Simulation summary

monoclinic BrHORb2 in P21/m, no. 11 was studied in HSEsol, where its cell volume equals 255.1 Å³, its number of atoms in the cell equals 10 and its volume per atom equals 25.51 Å³. Within r2SCAN+rVV10, tetragonal AlCuSiTe4 in I-4, no. 82 is found to have a volume of the unit cell (14 atoms) of 398.9 Å³. tetragonal AgBiSr in I41md, no. 109 was studied in MACE-MPA-0 (machine-learned potential), where its volume of the conventional unit cell equals 385.7 Å³ and its number of formula units Z equals 4. Within r2SCAN+D4, tetragonal Ag2S in P4212, no. 90 is found to have a cell volume of 125.7 Å³, a number of atoms in the cell of 6 and a volume per atom of 20.95 Å³. tetragonal Cs2GePb in I-4c2, no. 120 was studied in r2SCAN meta-GGA, where its cell volume V equals 2836 Å³ and its number of formula units Z equals 16. dhcp Pd was studied in vdW-DF2, where its conventional cell volume equals 68.77 Å³, its number of atoms in the cell equals 4 and its volume per atom equals 17.19 Å³. Within r2SCAN meta-GGA, Ca3Cd(CO3)4 in R32 is found to have a cell volume V (hexagonal axes, 60 atoms) of 744.6 Å³ and a volume per atom of 12.41 Å³. Within r2SCAN+U, triclinic CrO4Re in P-1, no. 2 is found to have a cell volume of 122.0 Å³ and a number of formula units Z of 2. Within vdW-DF, tetragonal Cu5SiSn in P4/mmm, no. 123 is found to have a conventional cell volume (7 atoms) of 106.9 Å³ and a volume per atom of 15.27 Å³. monoclinic Cu3IrLa6O16Sr2 in C2/m, no. 12 was studied in r2SCAN+U, where its unit cell volume (56 atoms) equals 771.1 Å³. Within r2SCAN meta-GGA, tetragonal AlScSi4Yb4 in P4/m, no. 83 is found to have a volume of the conventional unit cell of 211.8 Å³ and a number of atoms in the cell of 10. Within GFN1-xTB (tight binding), orthorhombic O2Ti in Pnma, no. 62 (remark: doubtful: it relaxed to a cell whose proportions differ from the given one's by over 8%) is found to have a volume of the unit cell (12 atoms) of 178.2 Å³.